First-principles data

Calculations on AcPdBr (No. 164) with HSE06 yield a calculated min. direct gap of 0.81 eV, a calculated fundamental gap including spin–orbit effects of 0.69 eV and a calculated minimum direct band gap with spin-orbit coupling of 0.81 eV.
With the Bethe-Salpeter equation (on r2SCAN's bands), we obtain for BaTeF6 (P21/c) a BSE-calculated electron–hole binding energy of the lowest-lying spin-singlet exciton of 1.800 eV, an exciton singlet–triplet splitting of 1047.9 meV, a lowest bright exciton oscillator strength for optimally polarised light of 6.7 per nm³, a total oscillator strength of the lowest bright exciton of 2.24 per nm³, an energy spacing from the lowest singlet exciton (S1) to the first nondark one of 0.000 meV and a first bright exciton energy above S1 of 0.000 meV.
Calculations on a (100) thin film of RhPd4Ni4 (thickness ≈ 8 Å, indices referred to the ordered cell, Co substituted for the outermost Ni) with HSE06 yield an electronic density of states near the Fermi level (within about 0.2 eV) of 0.252 states/eV per atom, a spin polarization near the Fermi level of -8.17 % and a highest spin magnetic moment among all atomic sites of 2.432 Bohr magnetons.
With r2SCAN, we obtain for YRh2Si4 (Pnma) an average volume per atom of 15.5 Å³/atom.
Calculations on Br on Se's site in 2H-WSe2 (P63/mmc) with HSE06 yield a (0/+) thermodynamic transition level above the valence band edge of 1.28 eV and a (0/+) thermodynamic transition level below the conduction band edge of 0.24 eV.
With r2SCAN, we obtain for Zr2RuPtSb2 (I-42d) (remark: without LO-TO splitting) a top zone-centre optical mode of 231 1/cm.
Calculations on the (110) surface of GeV4S8 (I-4m2) (ending in 2 S over 2 S and 2 V, from the bulk band edges) with r2SCAN yield a surface ionization energy of 5.29 eV.
Calculations on Ag2HgSnTe2S2 (No. 5) with GW (G₀W₀@HSE06) yield a calculated min. direct gap of 0.87 eV, a QP renormalization factor Z_VBM of 0.76, a QP renormalization factor Z_CBM of 0.78, a calculated fundamental gap including spin–orbit effects of 0.78 eV and a calculated minimum direct band gap with spin-orbit coupling of 0.78 eV.
Calculations on a (001) slab of cesium strontium iodide (No. 62) with r2SCAN yield an E_surf of 0.19 J/m2.
With r2SCAN, we obtain for cesium monosilicide (No. 218) an effective mass of electrons of 1.60 m₀.
Calculations on MgAgAuAl (No. 216) with r2SCAN yield a free-carrier plasma energy without interband screening of 7.77 eV, a lowest volume plasmon energy Ep of 12.25 eV, a LSPR quality factor −ε′/ε″ (λ = 633 nm) of 0.02, a solar absorptance at zero transmittance of 28 %, a light transmittance τv of a 10 nm layer of 13 % and an interband ε2 averaged over 800–2500 nm of 15.
With r2SCAN+rVV10 with HSE06 band edges, we obtain for As(In) in InAsS4 (No. 82) a (2-/-) thermodynamic transition level above the valence band edge of 2.50 eV and a (2-/-) thermodynamic transition level below the conduction band edge of 0.43 eV.
With evGW@r2SCAN, we obtain for InGa4Sb5 (No. 119) a calculated band gap Eg of 0.78 eV.
With mTASK, we obtain for bixbyite-type thulium sesquisulfide (based on the r2SCAN crystal structure) (remark: 4f levels left out) a calculated band gap Eg of 3.73 eV. Measurements on Tm2S3 (cubic) find a band gap of 2.43 eV.
With r2SCAN, we obtain for Ba8In2Ga (C2/m) a second-order elastic constant C46 of 0.3 GPa.
With r2SCAN, we obtain for La2AuGa (No. 38) a calculated band gap Eg of 0.00 eV.
Calculations on Ti6Al2O (No. 164) with PBEsol+DMFT yield a calculated band gap Eg of 0.00 eV.
With MACE-MPA-0 (machine-learned potential), we obtain for zinc thioaluminate (No. 111) a wavenumber of the lowest-lying optical phonon at the Brillouin zone centre (negative if imaginary) of 106.7 1/cm.
Calculations on MoCu3 (No. 194) with SevenNet-0 (machine-learned potential) yield an average volume per atom of 12.7 Å³/atom.
With r2SCAN, we obtain for a (001) slab of SrRhGeN (No. 129) (SrN termination above Ge) a direction-averaged surface stress (tensile positive) of 1.7 N/m.
With r2SCAN, we obtain for Zr6Sb2P (P-62m) an enthalpy of formation of -0.91 eV/atom.
Calculations on Mn5Si3B (P-62m) with r2SCAN yield a maximum atomic magnetic moment μ_max of 2.77 Bohr magnetons, a magnetic polarization J of 1.42 T, an abs((N_↑ − N_↓)/(N_↑ + N_↓)) at EF of 10 % and an energy of the lowest non-ferromagnetic order relative to the ferromagnetic state of 65 meV per magnetic atom.
With HSE06 with spin–orbit coupling, we obtain for holes in Sr2AlNbO6 (Fm-3m) a S at carrier concentration 1e+18 cm⁻³ and T = 600 K of 796 μV/K, a S at carrier concentration 1e+19 cm⁻³ and T = 600 K of 597 μV/K, a S at carrier concentration 1e+20 cm⁻³ and T = 600 K of 400 μV/K and a S at carrier concentration 1e+21 cm⁻³ and T = 600 K of 208 μV/K.
With r2SCAN+rVV10 shifted to the HSE06 gap, we obtain for Rb2HgCl2F2 (I4/mmm) a n∞ of 1.67, an electronic contribution to the dielectric constant of 2.80, an optical constant n at 589 nm of 1.70, a birefringence Δn at long wavelengths of 0.103, a birefringence (λ = 589 nm) of 0.112 and a constringence of 34.